Calculated properties

- Ti3MnRu2O (Fd-3m): r2SCAN meta-GGA magnetic moment 0.00 μB/formula unit
- Ba2Pt (Pnnm): DFT (PBE) magnetic moment 0.00 μB/formula unit
- Co4Pd3Ni3 (P3m1): optB86b-vdW (remark: another spin order may be lower) magnetic moment 9.70 μB/formula unit
- Ba2Y9B12 (P321): r²SCAN+rVV10 (remark: the magnetic order is undecided) magnetic moment 2.82 μB/formula unit